crystal	symmetry	functional	result
Pt2Mo-type VNi2	Immm	GGA-PBEsol	conventional cell volume (6 atoms) 65.93 Å³
rhombohedral Ni2OS	R-3m	PET-OMat-S (machine-learned potential)	conventional cell volume (hexagonal axes, Z = 3) 148.3 Å³; volume per atom 12.36 Å³
SrCaHf2N4	P4mm	GGA-PBEsol	conventional cell volume 127.4 Å³; number of atoms in the cell 8; volume per atom 15.92 Å³
monoclinic Ti11Bi2Pb35O72	Pm	r²SCAN+rVV10	conventional cell volume 1841 Å³; number of formula units Z 1; volume per atom 15.34 Å³